Calculated properties

At the r²SCAN level, Hf4GeSn3 (space group P-43m) shows a lowest optical-branch frequency at the BZ center (negative for an imaginary mode) of 16.34 cm-1.

At the rVV10 level, ordered PtS0.75Se1.25 (space group P3m1) shows a lowest optical-branch frequency at the BZ center (negative for an imaginary mode) of 24.52 cm-1.

At the MACE-MPA-0 (machine-learned potential) level, Sc2GaP (space group Cmcm) shows a lowest optical-branch frequency at the BZ center (negative for an imaginary mode) of 80.33 cm-1.

According to r²SCAN, CuHf2Ru (space group Fm-3m) (+0.8% uniaxial strain along [110]) has a lowest optical-branch frequency at the BZ center (negative for an imaginary mode) of 113.8 cm-1.

At the PBEsol level, AgTaZr (space group P4/nmm) shows a lowest optical-branch frequency at the BZ center (negative for an imaginary mode) of 78.41 cm-1, an ab-plane electron-phonon resistivity at room temperature of 24.18 μΩ·cm, a c-axis electron-phonon resistivity at room temperature of 35.62 μΩ·cm, a dimensionless electron–phonon coupling λel-ph of 0.573 and an electron mean free path λ (300 K) of 4.265 nm.

According to PET-OMat-S (machine-learned potential), AlGe2MgY (space group P3m1) has a lowest optical-branch frequency at the BZ center (negative for an imaginary mode) of 110.7 cm-1.

According to r²SCAN, Au2CdPd6Zn3 (space group I4mm) has a lowest optical-branch frequency at the BZ center (negative for an imaginary mode) of 69.63 cm-1.

At the r²SCAN level, K2PdS2 (space group Immm) shows a lowest optical-branch frequency at the BZ center (negative for an imaginary mode) of 88.91 cm-1.

At the PET-OMat-S (machine-learned potential) level, HfWTi2Si4 (space group Pm) shows a lowest optical-branch frequency at the BZ center (negative for an imaginary mode) of 115.6 cm-1.

At the MACE-MPA-0 (machine-learned potential) level, Au4BaPt2 (space group I4/mmm) shows a lowest optical-branch frequency at the BZ center (negative for an imaginary mode) of 44.64 cm-1.

According to PET-MAD-S 1.6+D3(BJ) (machine-learned potential), NO2 (space group Im-3) has a lowest optical-branch frequency at the BZ center (negative for an imaginary mode) of 49.63 cm-1.

At the r²SCAN level, In4SbPBi2 (space group I-4) (+1% biaxial strain in the (001) plane) shows a lowest optical-branch frequency at the BZ center (negative for an imaginary mode) of 33.72 cm-1.

At the PBEsol level, Sc2Ni3Pt (space group R-3m) shows a lowest optical-branch frequency at the BZ center (negative for an imaginary mode) of 72.49 cm-1.

According to r²SCAN, Al6Hf4NbW (space group C2/m) has a lowest optical-branch frequency at the BZ center (negative for an imaginary mode) of -48.22 cm-1.

According to HISS, Ag2Hf (space group P4/nmm) has a lowest optical-branch frequency at the BZ center (negative for an imaginary mode) of 64.84 cm-1.

At the PBEsol level, B2 RhAl (space group Pm-3m) (-3% biaxial strain in the (110) plane, other dimensions held) shows a lowest optical-branch frequency at the BZ center (negative for an imaginary mode) of 304.6 cm-1.